Ag4SiSe4 (Cm, monoclinic) by HSE06 => electron band mass 0.23 mₑ
Hf2FePtSb2 (I-42d), +2.4% biaxial strain in the (001) plane, other dimensions held by AK13 (remark: doubtful: the result may have an error that comes from the set-up or the analysis) => electron band mass 1.14 mₑ
Sr5OSe4 (I4, tetragonal) by r2SCAN+rVV10 => electron band mass 0.52 mₑ
KPb2TiBr8 (P-1, triclinic) by r2SCAN+U+rVV10 => electron band mass 4.60 mₑ